First-principles data

1T-NbTe2 by vdW-DF2 -> unit-cell volume (Z = 1) 94.16 Å³
ordered BaTe0.25Se0.75S (space group Cm) by r²SCAN+D3(BJ) -> cell volume V 747.2 Å³, number of atoms in the cell 24
Lu3Ni2Ir4B3 (lutetium nickel iridium boride) (space group C222) by r2SCAN -> unit cell volume (Z = 2) 344.9 Å³
ordered Zn0.5Mg0.5Se (space group P1) by r2SCAN -> unit cell volume 391.3 Å³, number of atoms in the cell 16
IrPt4NiCu4Te11I4 (space group C2/m) by r²SCAN+rVV10 -> volume of the conventional unit cell 2620 Å³, number of atoms in the cell 100
Rh5B2 (rhodium boride) (space group C2/c) by r2SCAN -> cell volume (28 atoms) 326.5 Å³
Hg4Zn2S3Se3 (space group P3m1) by Stillinger-Weber (force field) -> volume of the conventional unit cell 297.0 Å³, number of formula units Z 1
Cd3SeTe2 (space group P3m1) by r2SCAN -> unit-cell volume (12 atoms) 397.2 Å³
HfTe2Se (space group P21/m) by LDA -> unit cell volume (Z = 2) 202.8 Å³
intermetallic PdZn3 (space group I4/mmm) by r2SCAN -> unit cell volume (8 atoms) 111.0 Å³, volume per atom 13.87 Å³
defect chalcopyrite CdAl2Te4 (space group I-4) by PBE+D3(BJ) -> cell volume 448.7 Å³, number of atoms in the cell 14
C22H10Cl2F2O4 (space group P21/c) by r²SCAN+rVV10 -> cell volume (Z = 2) 870.4 Å³, volume per atom 10.88 Å³
Sc6Tl2O (scandium thallium oxide) (space group Fm-3m) by r2SCAN -> conventional cell volume (Z = 4) 722.5 Å³, volume per atom 20.07 Å³
NaAlO2 (sodium aluminum oxide) (space group Pbca) by r2SCAN -> unit cell volume 768.0 Å³, number of formula units Z 16
pyrochlore V2Lu2O7 (space group Fd-3m) by r2SCAN -> unit cell volume (88 atoms) 969.9 Å³
V2O5 (space group Pnma) by HSE06+D3 -> unit-cell volume 348.9 Å³, number of atoms in the cell 28, volume per atom 12.46 Å³